First-principles data

Calculations on CoRh₄Zn₂Ge [No. 123] with DFT-r2SCAN yield an imaginary part of the interband dielectric function at 3 eV of 15 and an imaginary part of the interband dielectric function at 5 eV of 6.6.